According to r²SCAN+D4, C8H8S3 (space group P1) has a cell volume (19 atoms) of 231.2 Å³.
According to DFT-PBEsol, tellurium dioxide (space group C2) has a unit cell volume (Z = 4) of 178.6 Å³.
At the SevenNet-0 (machine-learned potential) level, Sc2H3P3O9 (space group P63/m) shows a unit cell volume of 493.5 Å³ and a number of formula units Z of 2.
According to SevenNet-0+D3(BJ) (machine-learned potential), GeSi3O8 (space group C2/m) has a conventional cell volume of 199.0 Å³ and a number of atoms in the cell of 24.
At the DFT (LDA) level, Si5C3SnGe (space group Cm) shows a volume of the conventional unit cell (20 atoms) of 278.0 Å³.
According to r²SCAN+rVV10, CdTlBr2F (space group P21/m) has a unit cell volume (Z = 2) of 267.7 Å³.
According to DFT-r2SCAN, NiMn2 (space group I4/mmm) has a cell volume V of 78.48 Å³ and a number of formula units Z of 2.
According to DFT-r2SCAN, Pb3Pt3GdCe2 (space group Amm2) has a unit-cell volume (Z = 2) of 430.6 Å³.
According to DFT-HSE06, ZrSc2CaO6 (space group R-3) has a cell volume (hexagonal axes, Z = 3) of 422.4 Å³.
According to DFT-r2SCAN, Mg3SrS4 (space group P4/mmm) has a cell volume (Z = 1) of 164.6 Å³ and a volume per atom of 20.58 Å³.
According to MACE-MPA-0+D3(BJ) (machine-learned potential), berlinite (aluminum phosphate) has a cell volume of 233.1 Å³ and a number of formula units Z of 3.
At the DFT-r2SCAN level, AlTa2CN2 (space group Pm) shows a unit cell volume of 67.11 Å³, a number of atoms in the cell of 6 and a volume per atom of 11.18 Å³.
According to PET-OMAD-S (machine-learned potential), Ga2InN3 (space group R3) has a unit cell volume (hexagonal axes, 36 atoms) of 457.3 Å³.
At the CHGNet 0.3.0+D3(BJ) (machine-learned potential) level, VZr11O24 (space group Pmm2) shows a unit cell volume of 409.6 Å³, a number of formula units Z of 1 and a volume per atom of 11.38 Å³.
At the SG4 level, Mo6C5 (space group C2/m) shows a volume of the unit cell of 241.8 Å³ and a number of atoms in the cell of 22.
At the DFT-r2SCAN level, Mo3CuBiO12 (space group P21/c) shows a conventional cell volume (Z = 4) of 1161 Å³.
At the MACE-MPA-0 (a learned potential that was trained on PBE), at its own relaxed structure and not DFT's level, rock-salt LiCl (space group Fm-3m) shows a cell volume (Z = 4) of 139.3 Å³ and a volume per atom of 17.41 Å³.
At the MACE-MPA-0 (machine-learned potential) level, Co3Ge2 (space group R-3m) shows a cell volume (hexagonal axes, 30 atoms) of 390.4 Å³.
At the GFN1-xTB (tight binding) level, Al2Ga2P3Sb (space group Cm) shows a volume of the conventional unit cell (16 atoms) of 366.0 Å³.
At the DFT-PBEsol level, Ga4Na (space group I4/mmm) shows a cell volume (Z = 2) of 199.0 Å³.
According to SevenNet-l3i5 (machine-learned potential), ZnAuNiY (space group R3m) has a unit cell volume (hexagonal axes, Z = 3) of 223.5 Å³ and a volume per atom of 18.63 Å³.
According to DFT-r2SCAN, AlGaMgS4 (space group Imma) has a cell volume V (Z = 4) of 524.7 Å³.
According to SevenNet-0 (machine-learned potential), LaSO (space group Cmce) has a volume of the unit cell of 471.2 Å³, a number of formula units Z of 8 and a volume per atom of 19.64 Å³.
According to DFT (LDA), ZnHgSe2 (space group Cm) has a unit cell volume of 396.0 Å³, a number of atoms in the cell of 16 and a volume per atom of 24.75 Å³.